Calculated properties

orthorhombic WHfTaC3 in Imm2, orthorhombic; MS-B86bl; cell volume: 134.0 Å³; number of atoms in the cell: 12
Ti2Nb4Mo3 in P-3m1; r2SCAN; cell volume (9 atoms): 151.0 Å³; volume per atom: 16.78 Å³
CaCdSn2O6 in R3; PBE; cell volume (hexagonal axes, 30 atoms): 412.9 Å³
cristobalite-type BAsO4 in I-4, tetragonal; r²SCAN+rVV10; cell volume (12 atoms): 134.0 Å³; volume per atom: 11.17 Å³
orthorhombic MgIr2Sn2 in Pmmn, orthorhombic; PET-MAD-S 1.6 (machine-learned potential); cell volume: 188.2 Å³; number of formula units Z: 2
Ba2MgF6 in I4/mmm; r2SCAN; cell volume: 266.6 Å³; number of atoms in the cell: 18
orthorhombic Ti3Mo in Immm, orthorhombic; r2SCAN; cell volume (8 atoms): 133.0 Å³
hexagonal TiNbGaC in P-6m2, hexagonal; LDA; cell volume: 107.7 Å³; number of atoms in the cell: 8; volume per atom: 13.47 Å³
orthorhombic RuInPb in Imma, orthorhombic; r²SCAN+SOC; cell volume: 269.5 Å³; number of formula units Z: 4
rhombohedral As8Te3 in R-3m, rhombohedral; r²SCAN+rVV10; cell volume (hexagonal axes): 806.9 Å³; number of atoms in the cell: 33
hexagonal Hf3TlC2 in P6_3/mmc, hexagonal; r2SCAN; cell volume (Z = 2): 191.6 Å³
tetragonal MgPd5Cd2 in I4/mmm, tetragonal; PET-MAD-S 1.6 (machine-learned potential); cell volume (Z = 2): 257.9 Å³
CrGeTe3 in R-3; PBE; cell volume (hexagonal axes): 941.7 Å³; number of atoms in the cell: 30
Cu3IrZn8 in Pm-3m; PBEsol; cell volume (Z = 1): 186.7 Å³
Mg2Co5Ge4 in Fmmm; r2SCAN; cell volume: 648.1 Å³; number of formula units Z: 4
cubic LaO2 in Fm-3m, cubic; PBEsol; cell volume (Z = 4): 183.1 Å³
tetragonal PbPtHfO4 in I4mm, tetragonal; rVV10; cell volume: 206.3 Å³; number of formula units Z: 2; volume per atom: 14.73 Å³
orthorhombic Mn2IrO4 in Cmmm, orthorhombic; SevenNet-0 (machine-learned potential); cell volume (14 atoms): 179.8 Å³
orthorhombic BiSe2 in Ibam, orthorhombic; r2SCAN; cell volume (Z = 8): 678.0 Å³; volume per atom: 28.25 Å³
Rb2Tl3AgO2S in Pmm2; r2SCAN; cell volume: 266.6 Å³; number of formula units Z: 1; volume per atom: 29.62 Å³
Ba2AuGaCl8 in P4mm; PBE+D3(BJ); cell volume (Z = 1): 325.8 Å³
tetragonal Sr2AlBiO6 in I4/m, tetragonal; SevenNet-0 (machine-learned potential); cell volume: 261.3 Å³; number of atoms in the cell: 20; volume per atom: 13.06 Å³
Sr2YSnN3 in Pnma; r2SCAN; cell volume: 528.1 Å³; number of atoms in the cell: 28
MnNi2Be2 in I4mm; r2SCAN; cell volume: 97.60 Å³; number of formula units Z: 2
orthorhombic Ca2CO4 in Pnma, orthorhombic; r2SCAN; cell volume (Z = 4): 343.2 Å³
rhombohedral Hf3N4 in R-3m, rhombohedral; PBEsol; cell volume (hexagonal axes): 247.5 Å³; number of formula units Z: 3; volume per atom: 11.78 Å³
rhombohedral Ti2CO in R-3m, rhombohedral; r2SCAN; cell volume (hexagonal axes, 12 atoms): 119.9 Å³
zinc-blende GaBi in F-43m, cubic; PBEsol; cell volume: 253.9 Å³; number of atoms in the cell: 8
cubic Sr2HgGe in Pm-3m, cubic; PBEsol; cell volume: 460.6 Å³; number of formula units Z: 4
RbCoPd4 in Cmmm; r2SCAN; cell volume (12 atoms): 225.0 Å³
monoclinic ordered Cd0.75Zn0.25S0.75Se0.25 in Pm, monoclinic; MACE-MPA-0 (machine-learned potential); cell volume (8 atoms): 204.3 Å³; volume per atom: 25.54 Å³
aeschynite-type YCrWO6; r2SCAN; cell volume (Z = 4): 411.5 Å³